First-principles data

triclinic GaPSe2S2 (P1, No. 1) | r2SCAN+rVV10 | conventional cell volume: 143.8 Å³ | number of formula units Z: 1 | volume per atom: 23.96 Å³
orthorhombic La3Tl2Sn5 (Cmmm, No. 65) | DFT (r2SCAN) | conventional cell volume (Z = 2): 583.4 Å³
orthorhombic TiNbRu3Ag (Amm2, No. 38) | DFT (r2SCAN) | conventional cell volume: 180.6 Å³ | number of formula units Z: 2
orthorhombic ordered Hf0.25Zr0.5Ti0.25O2 (C222, No. 21) | DFT (r2SCAN) | conventional cell volume (24 atoms): 324.0 Å³